* orthorhombic lutetium manganite: r2SCAN+U magnetic moment 4.0 μB per formula unit
* tetragonal Li5Sc6Zn2Al5 (P4/mmm, No. 123): DFT (PBEsol) magnetic moment 0.00 μB per formula unit
* tetragonal Tl4BaSe7 (P42_12, No. 90): r2SCAN+rVV10 magnetic moment 0.00 μB per formula unit
* Ca3Fe2Ge3O12 garnet: r2SCAN+U magnetic moment 0.00 μB per formula unit
* cubic FeCoPt6 (Fm-3m, No. 225): HISS (remark: another spin order may be lower) magnetic moment 8.99 μB per formula unit
* tetragonal Fe5GaSn2 (I4/mmm, No. 139): PBEsol+SOC (remark: another spin order may be lower) magnetic moment 7.56 μB per formula unit
* tetragonal Mn2C (I4/mcm, No. 140): DFT-LDA (remark: another spin order may be lower) magnetic moment 0.65 μB per formula unit
* Eu(OH)2Cl (P21/m): r2SCAN+rVV10 (remark: the magnetic order is undecided) magnetic moment 0.00 μB per formula unit
* cubic Zr2Co (Fd-3m, No. 227): r2SCAN meta-GGA (remark: the magnetic order is undecided) magnetic moment 0.00 μB per formula unit
* hexagonal MnNi6Ga (P-6m2, No. 187): r2SCAN meta-GGA (remark: another spin order may be lower) magnetic moment 6.75 μB per formula unit
* monoclinic FeCoPd4Ni5 (Cm, No. 8): HSE06 hybrid DFT (remark: doubtful: the cells may be in different spin or electronic states, so their differences needn't come from the stated change; another spin order may be lower) magnetic moment 11.58 μB per formula unit
* orthorhombic Li2TaNbO4 (Amm2, No. 38): r2SCAN+rVV10 magnetic moment 0.00 μB per formula unit
* tetragonal Li2CaHfF8 (I-4, No. 82): HSE06 hybrid DFT magnetic moment 0.00 μB per formula unit
* orthorhombic MnFeAl2 (Pmmm, No. 47): r2SCAN meta-GGA magnetic moment 0.00 μB per formula unit
* orthorhombic CdVO3Cl (Pnma, No. 62): r2SCAN meta-GGA magnetic moment 0.00 μB per formula unit
* hexagonal BaZnSi (P6_3/mmc, No. 194): r2SCAN meta-GGA magnetic moment 0.00 μB per formula unit